P3BrCl14 in I4/m / r2SCAN+rVV10 / distance between the nearest phosphorus and chlorine atoms: 1.96 Å / distance between the nearest bromine and chlorine atoms: 3.40 Å
Kurrol's salt (NaPO3) in P21/c / r2SCAN meta-GGA / conduction-band density-of-states effective mass: 0.52 m₀ / conduction band effective density of states N_c at room temperature: 9.5e+18 per cm³ / CB1–CB2 separation: 0.94 eV / effective mass of holes: 9.5 m₀ / hole DOS mass m_dh: 11 m₀ / effective valence band density of states (300 K): 8.8e+20 per cm³
Sc3Ru3GeP2 in P-62m / r2SCAN meta-GGA / average Sc Bader charge: 1.62 e / average Ru Bader charge: -0.66 e / average Ge Bader charge: -0.16 e / average P Bader charge: -1.36 e
Mg2FeRuO6 in R3 / HSE06 hybrid DFT / calculated direct band gap: 2.69 eV
cubic indium(III) nitride / r2SCAN meta-GGA / ΔH_f: -0.1 eV atom⁻¹; vs lab value: InN (P63mc): formation enthalpy -4.8 kcal/mol (298 K)
Ag2Cu4F9 in C2/c / r2SCAN meta-GGA / cell volume per atom: 13 Å^3/atom
AgCu5F12 in P-1 / r2SCAN meta-GGA / bulk elastic modulus: 75 GPa
Ca3RhPd in Fmmm / r2SCAN meta-GGA / g(E_F): 0.41 per eV per atom
InGeS3 in C2/m / r2SCAN+SOC (remark: The undoped crystal's own electrons and holes change the coefficient by 10 μV/K or more up to 10¹⁹ per cm³ at 900 K, and the second set's often at heavier doping and lower temperature too. Those values hang on the gap, and on giving electrons and holes the same relaxation time. r2SCAN usually makes a gap too narrow. HSE06 gives these bands a gap of 1.41 eV) / undoped Seebeck coefficient at 600 K in the density-of-states scattering model: -767 uV/K / undoped Seebeck coefficient at 900 K in the density-of-states scattering model: -533 uV/K
WCrP in Pnma / r2SCAN meta-GGA / ΔH_f: -0.2 eV atom⁻¹
Ni3In in Pmmn / r2SCAN meta-GGA / Drude plasma frequency: 2.95 eV / √⟨v_F²⟩: 2.17 ×10⁵ m/s / interconnect figure of merit ρλ: 13.7 ×10⁻¹⁶ Ω m² / smallest intraband plasma frequency: 2.62 eV / largest principal value of ω_p: 3.23 eV / best-axis ρλ: 12.4 ×10⁻¹⁶ Ω m²
Ti2NiPt2CuZn2 in P-4m2 / r2SCAN meta-GGA / Drude plasma frequency: 2.67 eV / √⟨v_F²⟩: 2.69 ×10⁵ m/s / interconnect figure of merit ρλ: 20.0 ×10⁻¹⁶ Ω m² / smallest intraband plasma frequency: 2.56 eV / largest principal value of ω_p: 2.73 eV / best-axis ρλ: 19.7 ×10⁻¹⁶ Ω m²
AgAl in P3m1, Zn substituting for Al (site 1 of 3), 16.7% Zn / HSE06 hybrid DFT / density of states within about 0.4 eV of the Fermi energy: 0.254 states/eV per atom
BaNiCuSb2 in I-4m2 / r2SCAN meta-GGA / optical absorption per unit volume of a small spherical particle in water between 400 and 700 nm: 21 μm²/μm³ / optical absorption per unit volume of a small spherical particle in water between 700 and 1350 nm: 6.7 μm²/μm³
Cu16MnB15S32 in P-4 / r2SCANh (remark: the magnetic order is undecided) / magnetic moment per atom: 0.1 μB per atom
Fr2PtI6, (111) surface slab, about 13 Å thick (on the ordered crystal's own axes), with Cs for the outermost Fr / HSE12 / electron affinity: 4.4 eV
SrZrCo2 in P4/mmm / MACE-MPA-0 (machine-learned potential) / bulk elastic modulus: 59 GPa
YAu3B2 in P6/mmm / DFT (PBEsol) / ΔH_f: 0.1 eV atom⁻¹
EuIr3Ge7 in R-3c / r2SCAN meta-GGA / g(E_F): 0.33 per eV per atom
Sb4O5Br2 in P2_1/c / r2SCAN meta-GGA / dimensionless Fröhlich coupling strength for electrons: 3.58 / conduction-band polaron binding energy: 121 meV / conduction-band polaron mass: 2.4 m₀ / hole Fröhlich coupling constant: 2.95 / stabilisation energy of the hole polaron: 98 meV / h⁺ polaron eff. mass: 1.2 m₀
SrNbNO2 in Ima2 / DFT (PBEsol) / ΔH_f: -2.4 eV atom⁻¹
ordered Mg2In0.5Ga2.5 in P4/mmm / r2SCAN meta-GGA / unscreened Drude plasma energy: 8.61 eV / smallest eigenvalue of the unscreened plasma frequency tensor: 7.42 eV / energy of the lowest plasmon mode: 12.88 eV / localised surface plasmon Q factor (−ε_1/ε_2) for 633 nm light: 1.5 / solar absorptivity of the opaque material: 14 % / visible light transmittance of a 10 nm film: 13 %
ruthenium tetracarbonyl (RuC4O4) in Ibam, N(O), site 8j at 0.09 0.4 0, in the growth that favours it most / r2SCAN+rVV10 with HSE06 band edges (remark: further charges may be stable) / E_form at the VBM (q = 0): 1.76 eV / E_form at the VBM (q = -1): 2.76 eV
TiIrGe in F-43m / HSE06 hybrid DFT / density of states within about 0.4 eV of the Fermi energy: 0.945 states/eV per atom
SrFeRhSi2 in I-4m2 / r2SCAN meta-GGA / distance between the nearest iron and silicon atoms: 2.36 Å / distance between the nearest rhodium and silicon atoms: 2.36 Å / distance between the nearest strontium and silicon atoms: 3.24 Å
AgCu in R-3m, +1.5% uniaxial strain along [0001], other dimensions held / vdW-DF-cx / density of states within about 0.2 eV of the Fermi energy: 0.286 states/eV per atom / ⟨v_F⟩: 12.26 10⁵ m/s / E(ε) − E(0): 2.128 meV per atom / stress along the uniaxial loading direction (positive for tension): 3.223 GPa
rhombohedral LiRhO2(10-14)/cubic GaAs(110) interface / r2SCAN+rVV10 with HSE06 band edges / E_v(film) - E_v(substrate): -0.930 eV / E_c(film) - E_c(substrate): 1.15 eV
NbCo2 in Fd-3m / PBEsol+DMFT / maximum long-time d-shell magnetic moment in the paramagnetic phase: 0.238 μ_B / instantaneous d-shell moment (maximum over sites): 1.752 μ_B / quasiparticle mass enhancement: 1.387
Cd2ZnSeTe2 in I-4m2, +1.2% shear strain between [001] and [100] / DFT (PBEsol) / E(ε) − E(0): 0.318 meV per atom / shearing stress: 0.283 GPa
C9H8AgN5O3S2 in P2_1 / r2SCAN+rVV10 / CBM effective mass: 17.00 m₀
Ag3VSe4 in P-43m / r2SCAN+rVV10 (remark: without LO-TO splitting) / top zone-centre optical mode: 306 cm-1
IrCu2Al4 in Cmmm / r2SCAN meta-GGA / principal component of the electric field gradient at the copper site: 2.53 ×10²¹ V/m² / copper electric field gradient (EFG) asymmetry parameter: 0.86 / absolute value of eQV_zz/h at the copper nucleus: 13.5 MHz / highest NQR transition frequency for Cu: 7.53 MHz